First-principles data

Be2Ge2As3P [C2] was studied in r2SCAN, where its max. principal κ$_{L}$ (300 K, BTE, r2SCAN) equals 41.74 W/m·K.

Within r2SCAN+rVV10, beryllium telluride (BeTe) [P6$_{3}$mc, No. 186] is found to have a max. principal κ$_{L}$ (300 K, BTE, r2SCAN) of 62.25 W/m·K.

SrTiTeO$_{6}$ [P312, No. 149] was studied in r2SCAN, where its max. principal κ$_{L}$ (300 K, BTE, r2SCAN) equals 6.93 W/m·K and its relative increase in r²SCAN κ$_{lat}$ at T = 300 K on removing phonon-isotope scattering equals 0.72 %.

Within r2SCAN, polar orthorhombic zirconia is found to have a max. principal κ$_{L}$ (300 K, BTE, r2SCAN) of 9.73 W/m·K.

Cd2GeSiP4 [I-4] (temperature: 300) was studied in r2SCAN+rVV10, where its max. principal κ$_{L}$ (300 K, BTE, r2SCAN) equals 13.30 W/m·K, its average lattice thermal conductivity κ$_{L}$ at 300 K without isotope scattering (Boltzmann transport equation, r2SCAN) equals 13.21 W/m·K, its Γ$_{4ph}$/Γ$_{total}$ of heat-carrying phonons at 300 K (r2SCAN, BTE) equals 11.5 %, its r2SCAN BTE mean free path Λ$_{50}$ at 50% thermal conductivity accumulation at 300 K equals 475.8 nm, its a-axis lattice thermal conductivity at 300 K (r2SCAN, phonon BTE) equals 13.30 W/m·K and its b-axis κ$_{l}$ at T = 300 K obtained by solving the BTE with the r²SCAN functional equals 13.30 W/m·K.

Cu$_{3}$Au$_{3}$Ta$_{2}$Te$_{8}$ [R3m, No. 160] (temperature: 300) was studied in r2SCAN, where its max. principal κ$_{L}$ (300 K, BTE, r2SCAN) equals 1.84 W/m·K, its average lattice thermal conductivity κ$_{L}$ at 300 K without isotope scattering (Boltzmann transport equation, r2SCAN) equals 1.81 W/m·K, its Γ$_{4ph}$/Γ$_{total}$ of heat-carrying phonons at 300 K (r2SCAN, BTE) equals 10.4 %, its r2SCAN BTE mean free path Λ$_{50}$ at 50% thermal conductivity accumulation at 300 K equals 96.1 nm, its a-axis lattice thermal conductivity at 300 K (r2SCAN, phonon BTE) equals 1.79 W/m·K and its b-axis κ$_{l}$ at T = 300 K obtained by solving the BTE with the r²SCAN functional equals 1.79 W/m·K.

Within r2SCAN, Mg$_{2}$Zr$_{5}$O$_{12}$ [P$\bar{1}$, No. 2] (temperature: 300) is found to have a max. principal κ$_{L}$ (300 K, BTE, r2SCAN) of 5.03 W/m·K, an average lattice thermal conductivity κ$_{L}$ at 300 K without isotope scattering (Boltzmann transport equation, r2SCAN) of 4.20 W/m·K, a Γ$_{4ph}$/Γ$_{total}$ of heat-carrying phonons at 300 K (r2SCAN, BTE) of 9.6 %, a r2SCAN BTE mean free path Λ$_{50}$ at 50% thermal conductivity accumulation at 300 K of 32.8 nm, an a-axis lattice thermal conductivity at 300 K (r2SCAN, phonon BTE) of 4.06 W/m·K and a b-axis κ$_{l}$ at T = 300 K obtained by solving the BTE with the r²SCAN functional of 4.96 W/m·K.

Within r2SCAN, CuHgAlTe3 [P2221] (temperature: 300) is found to have a max. principal κ$_{L}$ (300 K, BTE, r2SCAN) of 0.88 W/m·K, an average lattice thermal conductivity κ$_{L}$ at 300 K without isotope scattering (Boltzmann transport equation, r2SCAN) of 0.68 W/m·K, a 4-phonon to total scattering rate ratio τ$_{4ph}$⁻¹/τ$_{tot}$⁻¹ for heat-carrying modes at 300 K (r2SCAN) of 32 %, a r2SCAN BTE mean free path Λ$_{50}$ at 50% thermal conductivity accumulation at 300 K of 6.8 nm, an a-axis lattice thermal conductivity at 300 K (r2SCAN, phonon BTE) of 0.26 W/m·K and a b-axis κ$_{l}$ at T = 300 K obtained by solving the BTE with the r²SCAN functional of 0.88 W/m·K.

MgZnO$_{2}$ [I4$_{1}$/amd, No. 141] was studied in r2SCAN, where its max. principal κ$_{L}$ (300 K, BTE, r2SCAN) equals 14.98 W/m·K.

K2LiAsO4 [P21/c] (temperature: 300) was studied in r2SCAN, where its max. principal κ$_{L}$ (300 K, BTE, r2SCAN) equals 0.95 W/m·K, its average lattice thermal conductivity κ$_{L}$ at 300 K without isotope scattering (Boltzmann transport equation, r2SCAN) equals 0.87 W/m·K, its Γ$_{4ph}$/Γ$_{total}$ of heat-carrying phonons at 300 K (r2SCAN, BTE) equals 22.0 %, its r2SCAN BTE mean free path Λ$_{50}$ at 50% thermal conductivity accumulation at 300 K equals 4.0 nm, its a-axis lattice thermal conductivity at 300 K (r2SCAN, phonon BTE) equals 0.94 W/m·K and its b-axis κ$_{l}$ at T = 300 K obtained by solving the BTE with the r²SCAN functional equals 0.92 W/m·K.

Within r2SCAN, Cs$_{2}$ZnTe$_{2}$ [Ibam, No. 72] (temperature: 300) is found to have a max. principal κ$_{L}$ (300 K, BTE, r2SCAN) of 1.22 W/m·K, an average lattice thermal conductivity κ$_{L}$ at 300 K without isotope scattering (Boltzmann transport equation, r2SCAN) of 0.72 W/m·K, a Γ$_{4ph}$/Γ$_{total}$ of heat-carrying phonons at 300 K (r2SCAN, BTE) of 10.1 %, a r2SCAN BTE mean free path Λ$_{50}$ at 50% thermal conductivity accumulation at 300 K of 18.3 nm, an a-axis lattice thermal conductivity at 300 K (r2SCAN, phonon BTE) of 0.54 W/m·K and a b-axis κ$_{l}$ at T = 300 K obtained by solving the BTE with the r²SCAN functional of 0.40 W/m·K.

Within r2SCAN, Gd2Si2O7 [Fd-3m] (temperature: 300) (remark: without scattering by spins) is found to have a max. principal κ$_{L}$ (300 K, BTE, r2SCAN) of 5.86 W/m·K, an average lattice thermal conductivity κ$_{L}$ at 300 K without isotope scattering (Boltzmann transport equation, r2SCAN) of 5.96 W/m·K, an a-axis lattice thermal conductivity at 300 K (r2SCAN, phonon BTE) of 5.86 W/m·K, a b-axis κ$_{l}$ at T = 300 K obtained by solving the BTE with the r²SCAN functional of 5.86 W/m·K and a r2SCAN BTE lattice thermal conductivity along c at 300 K of 5.86 W/m·K.